Formula; Space group; Theory; Result
AsCuIn2S2; I-4m2, tetragonal; PET-MAD-S 1.6 (machine-learned potential); cell volume (12 atoms) 281.7 Å³
O2Th; Pnma, orthorhombic; r2SCAN; "cell volume (12 atoms) 164.7 Å³; volume per atom 13.73 Å³"
A15 AuZr3; -; RPBE; cell volume (Z = 2) 172.2 Å³
CSi3; Cmme, orthorhombic; PET-MAD-S 1.6 (machine-learned potential); "cell volume 263.6 Å³; number of atoms in the cell 16"
MoSe3; P2_1/c, monoclinic; PET-MAD-S 1.6 (machine-learned potential); cell volume (Z = 8) 724.0 Å³
In3Pd; Cmcm, orthorhombic; revTPSS; cell volume (16 atoms) 334.1 Å³
Al2AsP; P3m1, trigonal; r2SCAN; "cell volume (4 atoms) 86.96 Å³; volume per atom 21.74 Å³"
W2S3Se; Cm; PBE+D3(BJ); "cell volume 432.6 Å³; number of formula units Z 4"
Al5In; P2/m, monoclinic; PBE; "cell volume (Z = 1) 110.2 Å³; volume per atom 18.36 Å³"
AuLiSe; Fddd, orthorhombic; r2SCAN; cell volume (48 atoms) 1034 Å³
Cd3PoSe2; Imm2; r2SCAN; "cell volume 381.0 Å³; number of atoms in the cell 12"
OsPdSb6; C2/m, monoclinic; r²SCANh; "cell volume 816.0 Å³; number of formula units Z 4"
BiH2Sr2; I4/mmm, tetragonal; r2SCAN; "cell volume 235.0 Å³; number of formula units Z 2"
Co2NiRu; P4/mmm, tetragonal; MACE-MPA-0 (machine-learned potential); "cell volume 47.07 Å³; number of atoms in the cell 4; volume per atom 11.77 Å³"
C3GeSi6; R3m; GFN1-xTB (tight binding); "cell volume (hexagonal axes) 465.6 Å³; number of formula units Z 3; volume per atom 15.52 Å³"
Na7Ni3O10; C2/m, monoclinic; r²SCAN+U; "cell volume 407.2 Å³; number of formula units Z 2"
SrCd(CO3)2; R-3; r2SCAN; "cell volume (hexagonal axes) 386.1 Å³; number of atoms in the cell 30; volume per atom 12.87 Å³"
Sr3Se2S; Immm; r²SCAN+rVV10; "cell volume 352.0 Å³; number of formula units Z 2"
Sr3Nb2SnO9; P-3m1; WC; cell volume (15 atoms) 199.7 Å³
Sc2RuCo; Fm-3m; TPSS; cell volume (16 atoms) 249.0 Å³
L10 FePt; P4/mmm, tetragonal; PBEsol; "cell volume 26.78 Å³; number of formula units Z 1"
B6Lu; Pm-3m, cubic; revTPSS; "cell volume 64.67 Å³; number of formula units Z 1"
AlAsGaInP2; C222_1, orthorhombic; r2SCAN; "cell volume 547.7 Å³; number of atoms in the cell 24; volume per atom 22.82 Å³"
InSn; I4_1md, tetragonal; PBEsol; "cell volume 213.8 Å³; number of atoms in the cell 8"
CdSSeZn; R3m, rhombohedral; Stillinger-Weber (force field); "cell volume (hexagonal axes) 285.9 Å³; number of formula units Z 3; volume per atom 23.82 Å³"
AsP3; Pm, monoclinic; r²SCAN+rVV10; "cell volume 84.68 Å³; number of atoms in the cell 4"
BaOTeZn; R3m, rhombohedral; r2SCAN; cell volume (hexagonal axes, 12 atoms) 312.0 Å³
HgPbS4Zn2; I-42m, tetragonal; r2SCAN; "cell volume 391.1 Å³; number of atoms in the cell 16"
h-LuMnO3; P6_3cm, hexagonal; LDA; "cell volume 336.3 Å³; number of atoms in the cell 30"
Ti2Be3Si; Pmna; r2SCAN; cell volume (Z = 2) 137.9 Å³
Bi2Po4Sn; R-3m, rhombohedral; r²SCAN+rVV10; "cell volume (hexagonal axes, 21 atoms) 751.4 Å³; volume per atom 35.78 Å³"
Pb3CdSe3Te; R3m; r2SCAN; cell volume (hexagonal axes, 24 atoms) 694.7 Å³